Computed values

- Au3Pd/Pd/Au(111) at 400 °C and 10000 Pa: VASP (RPBE) lowest second-layer exchange energy 0.22 eV, O + H barrier height 0.96 eV, Ea(OH + H) 0.57 eV, log₁₀(t_clean/s) -3.85
- Cu(111) with a lattice strain of +2% (400 °C, 100 Pa): VASP (RPBE) lowest second-layer exchange energy 0.00 eV, O + H barrier height 1.05 eV, log₁₀(t_clean/s) -1.49